Simulation summary

| crystal | space group | method | result |
|---|---|---|---|
| Ta-W-Al compound Ta2W2Al11 | #12 | r2SCAN | cell volume (30 atoms) 459.0 Å³ |
| BaEr2Te4 (barium erbium telluride) | #62 | r2SCAN+rVV10 | unit-cell volume (Z = 4) 967.1 Å³ |